Pb2TeS [Cm] by DFT-r2SCAN => conventional cell volume 764.0 Å³, number of formula units Z 6
theta-TaN [P-6m2, #187] by DFT-PBEsol => unit cell volume (2 atoms) 21.31 Å³, volume per atom 10.65 Å³